Calculated properties

Cs2RbNa3As2 (cesium rubidium sodium arsenide) (R-3m) / DFT (PBEsol) / elastic stiffness coefficient c11 18.41 GPa / elastic stiffness coefficient c12 6.84 GPa / elastic stiffness coefficient c13 7.78 GPa / elastic stiffness coefficient c33 25.09 GPa / elastic stiffness coefficient c44 5.16 GPa / highest Γ-point phonon frequency of the simulation cell 262.4 cm^-1
K2MgH4(001) (I4/mmm)/CdS(10-10) (P63mc) stack / r²SCAN+rVV10 with HSE06 band edges / hole barrier from K2MgH4 into CdS -0.674 eV / electron barrier from CdS into K2MgH4 1.74 eV
LiMg4Os2H13 (lithium magnesium osmium hydride) (P63/mmc), Mg vacancy defect, Wyck. 4e, frac. coords [0, 0, 0.15] / r²SCAN with HSE06 band edges (remark: further charges may be stable) / (0/2+) defect level above the top of the valence band 1.60 eV / (0/2+) defect level below the bottom of the conduction band 2.99 eV / (2-/0) defect level above the top of the valence band 2.65 eV / (2-/0) defect level below the bottom of the conduction band 1.94 eV
C5H4N4O (C2/c) / r²SCAN+rVV10 / E_hull 406 meV per atom / cohesive energy per atom 4.92 eV atom⁻¹ / ρ 1.68 g/cm3
C3H3InO6 (P63), interstitial O / r²SCAN+rVV10 with HSE06 band edges / no-phonon line energy for electron trapping by the defect in charge state 0 3.82 eV / lattice reorganization energy λ (e⁻ capture, initial q = 0) 3.54 eV
SrZnGa2Sn (Imm2) / DFT (r2SCAN) / ρ 6.02 g/cm3
Cs2Y2SeS3 (P3m1) / r²SCAN+rVV10 / E_hull 3 meV per atom / cohesive energy per atom 4.92 eV atom⁻¹ / ρ 4.37 g/cm3
ZnV3O(PO4)3 (P21) / r²SCAN+U / average partial charge on zinc by Bader partitioning 1.46 e / average partial charge on vanadium by Bader partitioning 2.02 e / average partial charge on phosphorus by Bader partitioning 3.89 e / average partial charge on oxygen by Bader partitioning -1.48 e
Mn4Te3Se (P-6m2) / DFT (r2SCAN) / E_hull 62 meV per atom / cohesive energy per atom 3.41 eV atom⁻¹ / ρ 6.08 g/cm3 / SOC-corrected formation energy -0.620 eV atom⁻¹
Cs2ZnF5 (cesium zinc fluoride) (P4/mmm), +2% biaxial strain parallel to (001) / MACE-MPA-0 (machine-learned potential) / E_strained − E_unstrained 2.192 meV per atom / mean in-plane stress (negative in compression) 0.697 GPa
intermetallic Ti3W (P21/m), (012)-oriented surface, outermost layer Ti3W, subsurface Ti3W / DFT (r2SCAN) / surface energy per unit area 2.2 J/m²
CsHgRhF6 (cesium mercury rhodium fluoride) (P312) / DFT (r2SCAN) / occupation n_2p per F atom 5.6 / DOS-weighted average of E − E_VBM over occupied F 2p states -4.16 eV